Computed values

We ran r2SCAN meta-GGA on YPd₂Al₃ (space group #191) and found that its nearest neighbours (Pd–Al) is 2.61 Å and its nearest neighbours (Y–Pd) is 3.10 Å.
We ran r2SCAN meta-GGA on BaCu10P4 (space group C2/m) and found that its shear modulus is 41.3 GPa, its Young's modulus is 109 GPa, its Poisson ratio is 0.33, its density is 6.96 g/cm³, its hydrostatic bulk modulus is 103 GPa and its universal anisotropy index is 0.38.
We ran r²SCAN+rVV10 with HSE06 band edges on a Se monovacancy in Nb₂Se₉ (space group #2) (site 2i at 0.23 0.43 0.09) (remark: further charges may be stable; From another starting structure this defect rearranged the whole cell, so a lower form exists, its energies are upper limits, and its levels may be wrong) and found that its transition level above valence band (+2/+1) is 0.02 eV, its transition level below conduction band (+2/+1) is 1.46 eV, its transition level above valence band (+1/0) is 0.44 eV, its transition level below conduction band (+1/0) is 1.04 eV, its transition level above valence band (0/-2) is 0.98 eV and its transition level below conduction band (0/-2) is 0.50 eV.
We ran r2SCAN meta-GGA on a neutral Nb monovacancy (site 1 of 2) in HfNb₂TiO₈ (space group #6) (24-atom cell) and found that its density of states within about 0.4 eV of the Fermi level is 0.636 states/eV per atom.
When Hf₂Mo (space group #139) is calculated with r2SCAN meta-GGA, the resistivity times mean free path along worst axis is 12.6 ×10⁻¹⁶ Ω m² and the spin polarisation of current is 26 %.
We ran r2SCAN meta-GGA on Rb₂TeF₄Br₂ (space group #139) and found that its formation energy is -2.17 eV per atom.
We ran r2SCAN meta-GGA on LaAl₃(BO₃)₄ (space group #155) (remark: signs depend on the cell's orientation) and found that its ions' part of the Pockels coefficient (r11) is -0.50 pm/V and its ions' part of the Pockels coefficient (r41) is 0.03 pm/V.
We ran PET-OMAD-S (machine-learned potential) on HfTiZnGa (space group #119) and found that its bulk modulus is 115 GPa.
We ran derived from r²SCAN and from the RPA on formation and cohesion (on r²SCAN's orbitals) on Mg3Pd (space group P63/mmc) and found that its disagreement between the RPA's formation energy and the functional's is 0.008 eV per atom.
When an O self-interstitial in SrY₂O₄ (space group #63) is calculated with HSE06 hybrid DFT, the transition level above valence band (+1/0) is 0.64 eV, the transition level below conduction band (+1/0) is 4.06 eV, the transition level above valence band (0/-2) is 2.97 eV and the transition level below conduction band (0/-2) is 1.73 eV.
When Mo₂TiSi₃ (space group #38) is calculated with SevenNet-l3i5 (machine-learned potential), the formation energy is -0.53 eV per atom.
When BiCuIrO₆ (space group #7) is calculated with r²SCAN+U, the electrons per atom (filled shells, Ir 5d) is 6.2, the band centre from the valence band top (filled shells, Ir 5d) is -4.30 eV, the electrons per atom (filled shells, O 2p) is 4.9 and the band centre from the valence band top (filled shells, O 2p) is -3.50 eV.